First-principles data

Crystal; Space group; Theory; Result
CaFe2O4-type SrY2O4; -; SevenNet-l3i5 (machine-learned potential); "unit-cell volume (28 atoms) 421.3 Å³; volume per atom 15.05 Å³"
Zr5TaIr2; P-4m2; GGA-PBEsol; unit-cell volume (8 atoms) 149.5 Å³
SnGeSe2; No. 123; rVV10; "unit-cell volume 105.5 Å³; number of formula units Z 1"
SnPb5Si2; No. 82; GGA-PBEsol; "unit-cell volume 547.8 Å³; number of formula units Z 2; volume per atom 34.24 Å³"